Calculated properties

## Zr4C2AsS [P-6m2]
r2SCAN results
small-sphere absorption in water over the 400–700 nm range: 17 μm²/μm³
small-sphere absorption in water over the 700–1350 nm range: 5.8 μm²/μm³

## NaBeCl3 [P-1]
r2SCAN+rVV10 results
hull distance: 26 meV atom⁻¹
cohesive energy Ec: 3.66 eV/atom
crystallographic density Dx: 2.01 g/cm^3